La2TiPt4Ge3 (space group P-4m2)
functional: r2SCAN
resistivity–mean free path product along the worst axis: 76.7 ×10⁻¹⁶ Ω m²

ZrMnPt2 (space group I4/mmm, tetragonal)
functional: r2SCAN
resistivity–mean free path product along the worst axis: 41.6 ×10⁻¹⁶ Ω m²

ordered YSb0.5P0.5 (space group R-3m, rhombohedral)
functional: r2SCAN+rVV10
resistivity–mean free path product along the worst axis: 66.1 ×10⁻¹⁶ Ω m²

AgAl6 (space group P-1, triclinic)
functional: r2SCAN
resistivity–mean free path product along the worst axis: 8.04 ×10⁻¹⁶ Ω m²

La3Au2Si3 (space group Cmcm, orthorhombic)
functional: r2SCAN
resistivity–mean free path product along the worst axis: 38.7 ×10⁻¹⁶ Ω m²

TiTa2Nb (space group P4/mmm, tetragonal)
functional: r2SCAN
resistivity–mean free path product along the worst axis: 7.85 ×10⁻¹⁶ Ω m²

CrAs4 (space group C2/c, monoclinic)
functional: r2SCAN
resistivity–mean free path product along the worst axis: 48.9 ×10⁻¹⁶ Ω m²

Sc2Pd4CuSn (space group R-3m)
functional: r2SCAN
resistivity–mean free path product along the worst axis: 15.9 ×10⁻¹⁶ Ω m²

Y2Ni3PdP4 (space group P-4m2)
functional: r2SCAN
resistivity–mean free path product along the worst axis: 37.6 ×10⁻¹⁶ Ω m²

Hf4ZnP (space group I422)
functional: r2SCAN
resistivity–mean free path product along the worst axis: 17.5 ×10⁻¹⁶ Ω m²

Mn2Pd3In (space group Cmmm, orthorhombic)
functional: r2SCAN
resistivity–mean free path product along the worst axis: 41.8 ×10⁻¹⁶ Ω m²

CuMnAsO6 (space group P-31c, trigonal)
functional: r2SCAN+U
resistivity–mean free path product along the worst axis: 161 ×10⁻¹⁶ Ω m²
degree of spin polarization of the current: 100 %